r²SCAN+rVV10 with HSE06 band edges run on tetradymite-type Bi2Te2Se, selenium antisite on the bismuth site, in the growth that favours it most finished: formation energy with Fermi level in mid gap = 1.26 eV
r²SCAN with HSE06 band edges run on MgAl2S4 (magnesium thioaluminate) (space group Pnma, #62), missing sulfur atom, site 8d at 0.16 0.5 0.24, in the growth that favours it most (remark: further charges may be stable) finished: formation energy with Fermi level in mid gap = 1.21 eV
r²SCAN+rVV10 with HSE06 band edges run on Ta6O13(TeO3)2 (space group P63/m, #176), thulium-on-tellurium substitution, in the growth that favours it most finished: formation energy with Fermi level in mid gap = 0.88 eV
r²SCAN+rVV10 with HSE06 band edges run on Ag2InGaTe4 (space group I-4), N on Te's site, in the growth that favours it most finished: formation energy with Fermi level in mid gap = 2.75 eV